DFT results

According to r²SCAN, Sc3AsS2 (1 0 3) (space group No. 71) has a r2SCAN molecular adsorption energy of NH3 of -0.90 eV.